crystal & space group & functional & maximum first-shell bond length around germanium [Å] \\
\hline
CGe2Si2Zr & Imm2 & r²SCAN & 2.464 \\